hexagonal YV$_6$Sn$_4$Ge$_2$ (P6/mmm)
functional: r²SCAN
absorption of a small sphere in water (400 to 700 nm): 12 μm²/μm³
absorption of a small sphere in water (700 to 1350 nm): 4.4 μm²/μm³

tetragonal Ni$_4$PdAlP (P4/mmm)
functional: r²SCAN
absorption of a small sphere in water (400 to 700 nm): 15 μm²/μm³
absorption of a small sphere in water (700 to 1350 nm): 3.4 μm²/μm³

monoclinic IrSe$_2$ (iridium diselenide) (C2/m)
functional: r²SCAN
absorption of a small sphere in water (400 to 700 nm): 8.2 μm²/μm³
absorption of a small sphere in water (700 to 1350 nm): 3.3 μm²/μm³

tetragonal Nb$_5$VRh$_2$ (P$\bar{4}$m2)
functional: r²SCAN
absorption of a small sphere in water (400 to 700 nm): 9.8 μm²/μm³
absorption of a small sphere in water (700 to 1350 nm): 2.7 μm²/μm³

Zr2PTe2 (R-3m)
functional: r2SCAN+rVV10
absorption of a small sphere in water (400 to 700 nm): 10 μm²/μm³
absorption of a small sphere in water (700 to 1350 nm): 8.5 μm²/μm³

tetragonal Y$_2$CuAu$_3$Al$_4$ (P$\bar{4}$m2)
functional: r²SCAN
absorption of a small sphere in water (400 to 700 nm): 25 μm²/μm³
absorption of a small sphere in water (700 to 1350 nm): 5.5 μm²/μm³

monoclinic BaIn$_4$ (C2/m)
functional: r²SCAN
absorption of a small sphere in water (400 to 700 nm): 12 μm²/μm³
absorption of a small sphere in water (700 to 1350 nm): 4.3 μm²/μm³

Sr2PdAu3Al4 (P-4m2)
functional: r²SCAN
absorption of a small sphere in water (400 to 700 nm): 25 μm²/μm³
absorption of a small sphere in water (700 to 1350 nm): 4.7 μm²/μm³

trigonal CaLaIn (P3m1)
functional: r²SCAN
absorption of a small sphere in water (400 to 700 nm): 23 μm²/μm³
absorption of a small sphere in water (700 to 1350 nm): 5.4 μm²/μm³

tetragonal NbNi$_9$Al$_2$ (P4/mmm)
functional: r²SCAN
absorption of a small sphere in water (400 to 700 nm): 12 μm²/μm³
absorption of a small sphere in water (700 to 1350 nm): 2.3 μm²/μm³

orthorhombic Ba$_3$Pt$_4$Sn$_4$ (Immm)
functional: r²SCAN
absorption of a small sphere in water (400 to 700 nm): 28 μm²/μm³
absorption of a small sphere in water (700 to 1350 nm): 6.4 μm²/μm³

hexagonal Hf$_5$Ge$_4$ (P6$_3$/mcm)
functional: r²SCAN
absorption of a small sphere in water (400 to 700 nm): 13 μm²/μm³
absorption of a small sphere in water (700 to 1350 nm): 5.0 μm²/μm³

trigonal ZrTiSbP (P$\bar{3}$m1)
functional: r²SCAN
absorption of a small sphere in water (400 to 700 nm): 12 μm²/μm³
absorption of a small sphere in water (700 to 1350 nm): 5.8 μm²/μm³

C14 MoBe$_2$ (P6$_3$/mmc)
functional: r²SCAN
absorption of a small sphere in water (400 to 700 nm): 11 μm²/μm³
absorption of a small sphere in water (700 to 1350 nm): 3.3 μm²/μm³

cubic LaAu$_4$As (F$\bar{4}$3m)
functional: r²SCAN
absorption of a small sphere in water (400 to 700 nm): 13 μm²/μm³
absorption of a small sphere in water (700 to 1350 nm): 2.8 μm²/μm³

cubic CaSc$_6$Se$_8$ (Fm$\bar{3}$m)
functional: r²SCAN
absorption of a small sphere in water (400 to 700 nm): 6.4 μm²/μm³
absorption of a small sphere in water (700 to 1350 nm): 26 μm²/μm³

tetragonal La$_2$Ni$_4$GaGe$_3$ (P$\bar{4}$m2)
functional: r²SCAN
absorption of a small sphere in water (400 to 700 nm): 21 μm²/μm³
absorption of a small sphere in water (700 to 1350 nm): 7.3 μm²/μm³

TmNiAl (P-62m)
functional: r²SCAN
absorption of a small sphere in water (400 to 700 nm): 15 μm²/μm³
absorption of a small sphere in water (700 to 1350 nm): 7.0 μm²/μm³

Rh4Zn2GaSi (P4/mmm)
functional: r²SCAN
absorption of a small sphere in water (400 to 700 nm): 15 μm²/μm³
absorption of a small sphere in water (700 to 1350 nm): 6.1 μm²/μm³

hexagonal Mg$_6$AuIn (P$\bar{6}$m2)
functional: r²SCAN
absorption of a small sphere in water (400 to 700 nm): 8.8 μm²/μm³
absorption of a small sphere in water (700 to 1350 nm): 2.1 μm²/μm³

monoclinic Ba$_2$CaYSe$_4$ (P2/m)
functional: r2SCAN+rVV10
absorption of a small sphere in water (400 to 700 nm): 1.2 μm²/μm³
absorption of a small sphere in water (700 to 1350 nm): 23 μm²/μm³

cubic HfTiNiRh (F$\bar{4}$3m)
functional: r²SCAN
absorption of a small sphere in water (400 to 700 nm): 16 μm²/μm³
absorption of a small sphere in water (700 to 1350 nm): 6.7 μm²/μm³

monoclinic Y$_6$Sn$_2$BiSe$_3$ (C2/m)
functional: r2SCAN+rVV10
absorption of a small sphere in water (400 to 700 nm): 15 μm²/μm³
absorption of a small sphere in water (700 to 1350 nm): 7.2 μm²/μm³

tetragonal TaSb$_2$ (tantalum diantimonide) (I4/mcm)
functional: r²SCAN
absorption of a small sphere in water (400 to 700 nm): 9.8 μm²/μm³
absorption of a small sphere in water (700 to 1350 nm): 5.6 μm²/μm³